Pd2Zn (I4/mmm) | DFT (r2SCAN) | states at the Fermi level: 0.30 per eV per atom
trigonal TiSn2S6 (P-31m) | PBEsol+DMFT | largest lasting moment of a d shell in the paramagnet: 0.000 μB | largest instantaneous moment of a d shell: 1.385 μB
BiInS3 (R3m) | r2SCAN+D4 | mean electron mass: 0.26 m_e
tetragonal CrPd6Ga (P4/mmm) | DFT (r2SCAN) | states at the Fermi level: 0.96 per eV per atom
AsOF3 (P1), holes | r2SCAN+SOC | highest power factor over relaxation time (300 K): 10 ×10¹⁰ W/(m K² s) | highest power factor over relaxation time (600 K): 15 ×10¹⁰ W/(m K² s) | highest power factor over relaxation time (900 K): 15 ×10¹⁰ W/(m K² s)
cubic ordered Mg0.75Hg0.25Te (P-43m), mercury on the magnesium site | hybrid DFT (HSE06) (remark: further charges may be stable) | transition level above valence band (+2/0): 0.08 eV | transition level below conduction band (+2/0): 1.91 eV
tetragonal BaSc4Ru3Ge (P4/nmm) | DFT (r2SCAN) | density: 6.25 g/cm³ | cohesive energy: 5.21 eV/atom | states at Fermi level: 0.62 per eV per atom
trigonal SrAl2Si2 (P-3m1) | r2SCAN+SOC (remark: The undoped crystal's own electrons and holes change the coefficient by 10 μV/K or more up to 10²⁰ per cm³ at 300 K, up to 10²⁰ at 600 K and up to 10²¹ at 900 K, and the second set's often at heavier doping and lower temperature too. Those values, of which some even have their sign reversed, hang on the overlap, and on giving electrons and holes the same relaxation time. r2SCAN can close a real gap. HSE06 gives these bands no gap) | undoped Seebeck coefficient (a, 300 K): -41 μV/K | undoped Seebeck coefficient (a, 600 K): -64 μV/K | undoped Seebeck coefficient (a, 900 K): -74 μV/K | undoped Seebeck coefficient (c, 300 K): 12 μV/K | undoped Seebeck coefficient (c, 600 K): 31 μV/K | undoped Seebeck coefficient (c, 900 K): 42 μV/K